Simulation summary

Formula, Symmetry, Method, Remark, Result
KNa3P6, No. 42, r2SCAN+rVV10, -, cell volume 925.2 Å³; number of atoms in the cell 40
Ca2Pt2Ga, No. 71, r2SCAN, -, cell volume 211.2 Å³; number of atoms in the cell 10
ZrHf2TaNbN5, No. 44, PBE, -, cell volume (Z = 2) 228.5 Å³
BaSb, No. 187, r2SCAN+rVV10, -, cell volume 170.9 Å³; number of atoms in the cell 4
RbZn2SbAs, No. 123, r2SCAN+rVV10, -, cell volume (10 atoms) 258.1 Å³
K2NaBP2, No. 72, vdW-DF3-opt2, -, cell volume (Z = 4) 541.9 Å³
Li2ZnGeS4, No. 82, HSE06, -, cell volume 323.0 Å³; number of atoms in the cell 16
MoNiPdPt, No. 99, r2SCAN, -, cell volume (4 atoms) 55.92 Å³
CaAs2O6, No. 162, r2SCAN+rVV10, -, cell volume 102.3 Å³; number of formula units Z 1
Na5Si(PO4)3, No. 148, PBEsol, -, "cell volume (hexagonal axes, 126 atoms) 1462 Å³; volume per atom 11.60 Å³"
B2NP, No. 25, GFN1-xTB (tight binding), doubtful, cell volume 94.25 Å³; number of formula units Z 2; volume per atom 11.78 Å³
Nb2V4O9, No. 1, r2SCAN, -, cell volume (15 atoms) 160.7 Å³